r2SCAN meta-GGA run on Sc2Se3 (Immm) finished: bulk modulus = 52 GPa
r2SCAN meta-GGA run on α-Bi2B8O15 finished: heat of formation = -2.35 eV atom⁻¹
r2SCAN meta-GGA run on Hg4Te3Se (I-42m), (001) surface (remark: on the second side of (001), C next to Hg, H to Hg and Se) finished: E_a(CH4(g) dissociative adsorption, r2SCAN) = 2.53 eV, energy barrier for CH4 dissociation from the molecularly adsorbed state (r²SCAN) = 2.60 eV, r2SCAN TS energy for CH4 dissociation relative to the gas-phase molecule and clean surface = 2.53 eV
r2SCAN meta-GGA run on Ba4Ga3Sn (Pmm2) finished: net spin moment = 0.19 μB/atom